- ZnIn₂GeN₄ [I4̄2m], Sᵢ: DFT (r2SCAN) (remark: with the framework broken) S–host binding energy for a single guest atom -3.05 eV